DFT results

formula  symmetry  theory  result
TbNi6Ge4  #187  r2SCAN  fraction of the positive contribution to thermal expansion canceled by modes with negative Grüneisen parameters at 300 K (r2SCAN) 0.00 %; r2SCAN full-QHA average linear CTE at 300 K 12.5 ppm/°C; thermal mismatch stress per kelvin on silicon (r2SCAN thermal expansion) 2.21 MPa/K
CrZrV2O6  #146  r2SCAN  fraction of the positive contribution to thermal expansion canceled by modes with negative Grüneisen parameters at 300 K (r2SCAN) 4 %; r2SCAN full-QHA average linear CTE at 300 K 5.2 ppm/°C